Computed values

ZnMg2LaP3 (P63/mmc), at 600 K; r2SCAN; lattice thermal conductivity κ_L: 4.0 W m⁻¹ K⁻¹; k_L (no isotope scattering): 4.0 W m⁻¹ K⁻¹; polycrystalline lattice thermal conductivity (100 nm grain size): 2.8 W m⁻¹ K⁻¹; lattice thermal diffusivity (D_lat): 2.2 mm²/s; volumetric specific heat at constant volume: 1.78 MJ/(m³ K); anharmonic phonon line width in % of frequency (heat-capacity-weighted average): 2.9
Li3AlMo2O14As2 (P-1), at 300 K; r2SCAN; lattice thermal conductivity κ_L: 1.9 W m⁻¹ K⁻¹; k_L (no isotope scattering): 1.9 W m⁻¹ K⁻¹; polycrystalline lattice thermal conductivity (100 nm grain size): 1.8 W m⁻¹ K⁻¹; lattice thermal diffusivity (D_lat): 0.72 mm²/s; volumetric specific heat at constant volume: 2.67 MJ/(m³ K)
LiScP2O7 (P21), at 600 K; r2SCAN; lattice thermal conductivity κ_L: 1.9 W m⁻¹ K⁻¹; k_L (no isotope scattering): 1.9 W m⁻¹ K⁻¹; polycrystalline lattice thermal conductivity (100 nm grain size): 1.7 W m⁻¹ K⁻¹; lattice thermal diffusivity (D_lat): 0.67 mm²/s; volumetric specific heat at constant volume: 2.83 MJ/(m³ K); anharmonic phonon line width in % of frequency (heat-capacity-weighted average): 5.4
Zr3Ni4Bi4 (I-42m), at 300 K; r2SCAN; lattice thermal conductivity along the a axis: 6.3 W m⁻¹ K⁻¹; phonon thermal conductivity along b: 6.3 W m⁻¹ K⁻¹; κ_ph ∥ c: 6.3 W m⁻¹ K⁻¹